Calculated properties

Re3Ni4 (space group I4/mmm) was studied in r²SCAN, where its heat of formation equals 0.07 eV per atom.
Pb5MgSe3S3 (space group P4/mmm) was studied in PET-MAD-S 1.6 (machine-learned potential), where its heat of formation equals -0.79 eV per atom.
monoclinic K2AuAsS4 (space group P21/m) was studied in r2SCAN+rVV10, where its heat of formation equals -0.75 eV per atom.
Within LDA, monoclinic La2W2C3 (space group C2/m) (remark: doubtful: it includes the strain energy of another functional's geometry) is found to have a heat of formation of -0.14 eV per atom.
Within r²SCAN, cubic Ho4NiGa12 (space group Im-3m) is found to have a heat of formation of -0.60 eV per atom.
Within r²SCAN, rhombohedral BaMgAu4Sn2 (space group R-3m) is found to have a heat of formation of -0.50 eV per atom.
monoclinic Ag3In2Sn2 (space group C2/m) was studied in r²SCAN, where its heat of formation equals 0.07 eV per atom.
Within LDA, ScAlO3 (space group R3c) is found to have a heat of formation of -3.67 eV per atom.
tetragonal Ti5S4 (space group I4/m) was studied in GGA-PBEsol, where its heat of formation equals -1.42 eV per atom.
Within OFR2, A15 V3Ir (space group Pm-3n) is found to have a heat of formation of -0.53 eV per atom.
orthorhombic CrMnB3 (space group Cmcm) was studied in r²SCAN, where its heat of formation equals -0.40 eV per atom.
tetragonal Mg5Ag4In4 (space group I4/m) was studied in r²SCAN, where its heat of formation equals -0.08 eV per atom.
Within r²SCAN, monoclinic SrBiO3 (space group C2/c) is found to have a heat of formation of -1.98 eV per atom.
Within r²SCAN, monoclinic Y2FeC2 (space group C2/m) is found to have a heat of formation of -0.34 eV per atom.
Within r²SCAN, trigonal TiW2MoCo8 (space group P3m1) is found to have a heat of formation of 0.00 eV per atom.
Within r2SCAN+rVV10, monoclinic Sr2OBrCl (space group C2/m) is found to have a heat of formation of -2.79 eV per atom.
Within r²SCAN, trigonal Ca3Mg2Cu2As4 (space group P-3m1) is found to have a heat of formation of -1.03 eV per atom.
orthorhombic NbAg2 (space group Immm) was studied in GGA-PBEsol, where its heat of formation equals 0.25 eV per atom.
Within r²SCAN, tetragonal Mn2Pu3N6 (space group I4/mmm) is found to have a heat of formation of -1.20 eV per atom.
tetragonal Pt8Sb (space group I4/mmm) was studied in GGA-PBEsol, where its heat of formation equals -0.09 eV per atom.
Within r²SCAN, cubic Y4RuGa12 (space group Im-3m) is found to have a heat of formation of -0.61 eV per atom.
orthorhombic LaCo2Ni3 (space group Pmma) was studied in r²SCAN, where its heat of formation equals -0.08 eV per atom.
monoclinic Na4RuN3 (space group Cc) was studied in r²SCAN, where its heat of formation equals -0.14 eV per atom.
Mn2NiRh5 (space group Pbam) was studied in r²SCAN, where its heat of formation equals -0.20 eV per atom.